Computed values

Compound; Space group; System; Functional; Result
SrAl₄O₇ (strontium dialuminate); C2/c; (110) face, terminated by AlO over O; r2SCAN; "outer atoms move out from slab middle (Al) -0.41 Å; outer atoms move out from slab middle (O) 0.04 Å"
NiP (nickel monophosphide); Cmc2₁; (110) face, terminated by Ni over P; r2SCAN; outer atoms move out from slab middle (Ni) -0.68 Å
CaLa₂C; P3̄m1; (101̄1) face, terminated by half a layer of Ca over La; r2SCAN; outer atoms move out from slab middle (Ca) -0.07 Å
CoPd₃Cu₂; P4/mmm; (100) face, terminated by half a layer of CoCu₂ over 3 Pd; r2SCAN; "outer atoms move out from slab middle (Co) -0.27 Å; outer atoms move out from slab middle (Cu) -0.13 Å"